First-principles data

Q: What does LAK give for ordered Hg$_{0.5}$Mg$_{0.5}$S (#160)?
A: The cell volume (hexagonal axes) is 300.3 Å³ and the number of atoms in the cell is 12.

Task: estimate the SevenNet-0 (machine-learned potential) result for Gd$_{2}$Ru$_{3}$Pt (#166).
Answer: volume of the conventional unit cell (hexagonal axes) 332.2 Å³ and number of atoms in the cell 18

Task: estimate the r2SCAN+rVV10 result for Ag3ScF12 (R-3).
Answer: volume of the unit cell (hexagonal axes) 651.8 Å³ and number of atoms in the cell 48

Task: estimate the DFT (PBEsol) result for SiSn (#8).
Answer: volume of the unit cell 337.4 Å³, number of formula units Z 8 and volume per atom 21.09 Å³

Task: estimate the r2SCAN meta-GGA result for Bi2TiO5 (C2/c).
Answer: cell volume V (Z = 8) 1036 Å³

Task: estimate the r2SCAN meta-GGA result for CuAlI$_{4}$ (#82).
Answer: unit-cell volume (12 atoms) 454.6 Å³

Task: estimate the r2SCAN+rVV10 result for Ga$_{11}$AlO$_{18}$ (#8).
Answer: unit cell volume (60 atoms) 620.4 Å³

Task: estimate the r2SCAN meta-GGA result for Hf2ZrPdCu2Al3 (Amm2).
Answer: cell volume 299.0 Å³ and number of atoms in the cell 18

Q: What does r2SCAN+rVV10 give for Ba$_{2}$OTe (#129)?
A: The cell volume is 253.6 Å³ and the number of formula units Z is 2.

Task: estimate the DFT (PBE) result for LaSnAlTiO$_{6}$ (#216).
Answer: unit cell volume 468.4 Å³ and number of formula units Z 4

Task: estimate the DFT-LDA result for MgCr$_{2}$S$_{4}$ (magnesium thiochromite) (#227).
Answer: unit-cell volume (Z = 8) 998.1 Å³ and volume per atom 17.82 Å³

Q: What does r2SCAN meta-GGA give for MnCoB$_{2}$ (#11)?
A: The volume of the conventional unit cell (8 atoms) is 64.16 Å³.

Q: What does MACE-MPA-0+D3(BJ) (machine-learned potential) give for Bi$_{2}$Te$_{3}$ (bismuth(III) telluride) (#166)?
A: The volume of the unit cell (hexagonal axes, Z = 3) is 508.2 Å³.

Q: What does PET-OMat-S+D3(BJ) (machine-learned potential) give for ordered In$_{0.5}$Ga$_{0.5}$N (#115)?
A: The unit-cell volume is 54.08 Å³ and the number of atoms in the cell is 4.

Q: What does r2SCAN meta-GGA give for Rb2CN2 (C2/m)?
A: The unit cell volume (10 atoms) is 206.5 Å³.

Task: estimate the r2SCAN meta-GGA result for Lu$_{2}$AlNbO$_{7}$ (#8).
Answer: cell volume 312.0 Å³ and number of atoms in the cell 22

Task: estimate the HSE06+D3 result for chalcopyrite CdSnP2 (I-42d).
Answer: volume of the conventional unit cell 391.8 Å³ and number of atoms in the cell 16

Q: What does r2SCAN meta-GGA give for Ni$_{2}$Mo$_{3}$N$_{6}$ (#193)?
A: The volume of the conventional unit cell is 218.7 Å³ and the number of atoms in the cell is 22.

Task: estimate the r2SCAN meta-GGA result for BaGa$_{2}$As$_{2}$ (#139).
Answer: cell volume V (Z = 2) 252.7 Å³ and volume per atom 25.27 Å³

Task: estimate the PBE+D3 result for In$_{2}$SeS (#187).
Answer: volume of the conventional unit cell 228.4 Å³ and number of formula units Z 2

Q: What does r2SCAN meta-GGA give for AgCrF$_{5}$ (#15)?
A: The conventional cell volume (Z = 4) is 368.8 Å³.

Task: estimate the DFT (PBE) result for Ru7Ni3 (Amm2).
Answer: unit-cell volume 260.0 Å³ and number of atoms in the cell 20

Q: What does SG4 give for HfPd$_{2}$O$_{6}$ (#162)?
A: The unit cell volume (9 atoms) is 99.14 Å³.

Task: estimate the PBE+U result for LiFePO$_{4}$ (LFP) (#63).
Answer: unit cell volume 294.3 Å³ and number of formula units Z 4